Al$_{4}$SrO$_{7}$(110) [C2/c], AlO termination above O, from the bulk band edges
functional: HSE06 hybrid DFT
surface ionization energy: 6.79 eV

monoclinic AgSbS$_{2}$ [C2/c], tin substituting for antimony (SnSb)
functional: r2SCAN with HSE06 band edges
transition level above valence band (0/-1): 0.71 eV
transition level below conduction band (0/-1): 1.41 eV

Ca3Pd2Pt [P4/mmm]
functional: r2SCAN meta-GGA
width of hyperbolic range: 0.00 eV
mean interband ε2 from 800 to 2500 nm: 42

C$_{14}$H$_{14}$Cl$_{2}$N$_{4}$O$_{4}$ [P2$_{1}$/c]
functional: r2SCAN+rVV10
energy above hull: 252 meV/atom
cohesive energy: 4.87 eV/atom
density: 1.64 g/cm³

Cu$_{3}$Pd$_{6}$Co [P2$_{1}$/m]
functional: r2SCAN meta-GGA
net moment: 0.00 μB/atom

CrDyTeO$_{6}$ [P$\bar{3}$1c], for T = 300 K
functional: r2SCAN+U
median free path (heat carriers): 57 nm
median speed (heat carriers): 2.9 km/s
median lifetime (heat carriers): 17 ps

epsilon-In$_{2}$S$_{3}$
functional: r2SCAN+SOC
remark: The undoped crystal's own electrons and holes change the coefficient by 10 μV/K or more up to 10¹⁸ per cm³ at 900 K, and the second set's often at heavier doping and lower temperature too. Those values hang on the gap, and on giving electrons and holes the same relaxation time. r2SCAN usually makes a gap too narrow. HSE06 gives these bands a gap of 1.40 eV
undoped carriers of each sign (600 K): 2.1e+15 per cm³
undoped carriers of each sign (900 K): 1.1e+17 per cm³

Zn$_{3}$CuPt$_{12}$ [P4/mmm]
functional: r2SCAN meta-GGA
electrons per atom (filled shells, Pt 5d): 9.0
band centre from the Fermi level (filled shells, Pt 5d): -3.40 eV
electrons per atom (filled shells, Cu 3d): 9.7
band centre from the Fermi level (filled shells, Cu 3d): -2.45 eV
electrons per atom (filled shells, Zn 3d): 10
band centre from the Fermi level (filled shells, Zn 3d): -7.22 eV

WCu$_{2}$O$_{4}$ [P$\bar{1}$], for T = 300 K
functional: r2SCAN meta-GGA
median speed (heat carriers along the best direction): 1.3 km/s
median lifetime (heat carriers along the best direction): 5.3 ps

Ca10V6O25 [P-6]
functional: r2SCAN meta-GGA
volume: 14.3 Å³/atom

Bi2SnSe4 [Cmcm]
functional: r2SCAN+rVV10
energy of formation: -0.41 eV/atom

CsCrSnS4 [Pm]
functional: r2SCAN+rVV10
calculated band gap: 1.44 eV

TaLa$_{2}$NaS$_{3}$O$_{3}$ [Pc]
functional: MACE-MPA-0+D3(BJ) (machine-learned potential)
bulk modulus: 67 GPa

CuPdLa$_{2}$Ge$_{2}$ [P$\bar{6}$m2]
functional: r2SCAN meta-GGA
remark: metallic, and in good metals electrons carry most of the heat
electronic thermal conductivity by Wiedemann Franz at 300 K: 15 W/(m K)
bulk over shear modulus: 2.23
longitudinal sound speed: 4.38 km/s
transverse sound speed: 2.32 km/s
mean sound speed: 2.59 km/s
Debye temperature: 272 K
minimum lattice thermal conductivity: 0.63 W/(m K)

AuPdSr$_{2}$N [P4/mmm]
functional: DFT-LDA
energy of formation: -0.51 eV/atom

In$_{2}$ZnSe$_{4}$ [P$\bar{4}$2m], for T = 300 K
functional: r2SCAN+rVV10
lattice thermal conductivity (a): 6.2 W/(m K)
lattice thermal conductivity (b): 6.2 W/(m K)
lattice thermal conductivity (c): 5.9 W/(m K)

MoCsOBr$_{2}$F$_{3}$ [C2/m]
functional: rev-vdW-DF2
density: 3.84 g/cm³
energy above competing phases: 37 meV/atom

AlAgSeS [Cc]
functional: r2SCAN meta-GGA
highest phonon frequency: 477 cm-1
highest longitudinal phonon frequency at gamma: 477 cm-1
mean phonon frequency: 200 cm-1
Debye temperature of the mean phonon frequency: 383 K
widest phonon gap: 55 cm-1
zero point energy: 37.1 meV/atom

La2Si2O7 [P1], at 300 K
functional: r2SCAN meta-GGA
frequency below which heat is carried in 100 nm grains (50%): 65 cm-1
frequency below which heat is carried in 100 nm grains (90%): 249 cm-1

I-42d AgGaS2(101) on I-42d MgSiAs2(101), fit 2
functional: r2SCAN+rVV10
shortest distance across: 2.40 Å

Pnnm PtO$_{2}$(110) grown on C2/m In$_{2}$Si$_{2}$O$_{7}$(010)
functional: r2SCAN+rVV10
work of separation: 1.07 J/m²
shortest distance across: 1.96 Å
interface dipole: 1.71 eV

Zn3STe2 [Cc]
functional: r2SCAN+D4
mean electronic relative permittivity: 7.180
long-wavelength refractive index (mean over directions): 2.679

Mg2SbH [P21/m]
functional: r2SCAN meta-GGA
electrons per atom (filled shells, Sb 5s): 1.8
band centre from the valence band top (filled shells, Sb 5s): -8.78 eV
electrons per atom (filled shells, Sb 5p): 5.0
band centre from the valence band top (filled shells, Sb 5p): -1.70 eV
electrons per atom (filled shells, H 1s): 1.7
band centre from the valence band top (filled shells, H 1s): -4.00 eV

Sc$_{2}$Se$_{2}$S [C2/m], negative charge carriers (e⁻)
functional: r2SCAN+SOC
remark: The undoped crystal's own electrons and holes change the coefficient by 10 μV/K or more up to 10¹⁸ per cm³ at 900 K, and the second set's often at heavier doping and lower temperature too. Those values hang on the gap, and on giving electrons and holes the same relaxation time. r2SCAN usually makes a gap too narrow. HSE06 gives these bands a gap of 1.41 eV
highest power factor over relaxation time (300 K): 13 ×10¹⁰ W/(m K² s)
highest power factor over relaxation time (600 K): 31 ×10¹⁰ W/(m K² s)
highest power factor over relaxation time (900 K): 48 ×10¹⁰ W/(m K² s)